Computed values

* triclinic C₁₇H₁₈O (space group P-1): r2SCAN + SOC valence-band spin splitting 0.00 meV, linear spin-splitting coefficient for holes 0.00 eV Å, conduction band spin-splitting energy 0.00 meV, spin-splitting coefficient αCB 0.00 eV Å
* tetragonal Mg₄TeSe₂S (space group P-4m2): r2SCAN + SOC valence-band spin splitting 0.00 meV, conduction band spin-splitting energy 0.00 meV
* C11H21AuCl4N2 (space group Cmc21): r2SCAN + SOC valence-band spin splitting 0.00 meV, conduction band spin-splitting energy 0.00 meV
* BaAg2S2 (space group I4/mmm): r2SCAN + SOC valence-band spin splitting 0.00 meV, linear spin-splitting coefficient for holes 0.00 eV Å, conduction band spin-splitting energy 0.00 meV, spin-splitting coefficient αCB 0.00 eV Å
* C18H13Cl2NO2 (space group P-1): r2SCAN + SOC valence-band spin splitting 0.00 meV, linear spin-splitting coefficient for holes 0.00 eV Å, conduction band spin-splitting energy 0.00 meV, spin-splitting coefficient αCB 0.00 eV Å
* monoclinic La₂HfO₅ (space group C2/c): r2SCAN + SOC valence-band spin splitting 0.00 meV, linear spin-splitting coefficient for holes 0.00 eV Å, conduction band spin-splitting energy 0.00 meV, spin-splitting coefficient αCB 0.00 eV Å
* triclinic C₁₅H₁₂O₅ (space group P-1): r2SCAN + SOC valence-band spin splitting 0.00 meV, linear spin-splitting coefficient for holes 0.00 eV Å, conduction band spin-splitting energy 0.00 meV, spin-splitting coefficient αCB 0.00 eV Å
* K2Tl3NpO6 (space group C2/m): r2SCAN + SOC valence-band spin splitting 0.00 meV, linear spin-splitting coefficient for holes 0.00 eV Å, conduction band spin-splitting energy 0.00 meV, spin-splitting coefficient αCB 0.00 eV Å
* trigonal LaGaPoO₆ (space group P-31c): r2SCAN + SOC valence-band spin splitting 0.00 meV, linear spin-splitting coefficient for holes 0.00 eV Å, conduction band spin-splitting energy 0.00 meV, spin-splitting coefficient αCB 0.00 eV Å
* tetragonal CsSn₂Cl₅ (space group I4/mcm): r2SCAN + SOC valence-band spin splitting 0.00 meV, linear spin-splitting coefficient for holes 0.00 eV Å, conduction band spin-splitting energy 0.00 meV, spin-splitting coefficient αCB 0.00 eV Å
* monoclinic tetralithium pyrophosphate (space group P2₁/c): r2SCAN + SOC valence-band spin splitting 0.00 meV, linear spin-splitting coefficient for holes 0.00 eV Å, conduction band spin-splitting energy 0.00 meV, spin-splitting coefficient αCB 0.00 eV Å
* C13H19NO5 (space group P21): r2SCAN + SOC valence-band spin splitting 0.00 meV, conduction band spin-splitting energy 1 meV
* rhombohedral barium magnesium carbonate (space group R-3): r2SCAN + SOC valence-band spin splitting 0.00 meV, linear spin-splitting coefficient for holes 0.00 eV Å, conduction band spin-splitting energy 0.00 meV, spin-splitting coefficient αCB 0.00 eV Å
* monoclinic TlCaO₂Cl (space group P2₁/m): r2SCAN + SOC valence-band spin splitting 0.00 meV, linear spin-splitting coefficient for holes 0.00 eV Å, conduction band spin-splitting energy 0.00 meV, spin-splitting coefficient αCB 0.00 eV Å
* monoclinic dimethyltellurium diiodide (space group C2/c): r2SCAN + SOC valence-band spin splitting 0.00 meV, linear spin-splitting coefficient for holes 0.00 eV Å, conduction band spin-splitting energy 0.00 meV, spin-splitting coefficient αCB 0.00 eV Å
* orthorhombic LaGaOS₂ (space group Pca2₁): r2SCAN + SOC valence-band spin splitting 0.00 meV, conduction band spin-splitting energy 0.00 meV